Calculations on SrAu (Pm-3m) with r²SCAN yield a theoretical density of 8.56 g/cm3, an E$_{hull}$ (compound itself excluded from the hull) of 59 meV atom⁻¹, a cohesive energy of 3.37 eV per atom and a Fermi-level density of states of 0.68 per eV per atom. Calculations on monoclinic Lu(OH)Cl$_{2}$ (C2/m) with r2SCAN+D4 yield a theoretical density of 4.06 g/cm3 and an E$_{hull}$ (compound itself excluded from the hull) of 49 meV atom⁻¹. With r²SCAN, we obtain for O3-LiTiS$_{2}$ a theoretical density of 3.04 g/cm3, an E$_{hull}$ (compound itself excluded from the hull) of 7 meV atom⁻¹, a cohesive energy of 4.67 eV per atom and a Fermi-level density of states of 0.24 per eV per atom. With HSE06+D3(BJ), we obtain for trigonal SrMg$_{2}$N$_{2}$ (P$\bar{3}$m1) (-0.8% isotropic strain within the (0001) plane) a calculated E$_{g}$ (direct) of 3.019 eV.